* ZrMoN (#129): PET-MAD corrected by r2SCAN, by thermodynamic integration heat of fusion by a potential corrected by DFT 202.8 kJ/mol, change of volume on melting by a potential corrected by DFT 14.3 %, melting point 3011 K